Compound & Symmetry & Method & Volume of the conventional unit cell (hexagonal axes, Z = 6) [Å³] \\
\hline
PbBO3 & R-3 & r²SCAN & 385.2 \\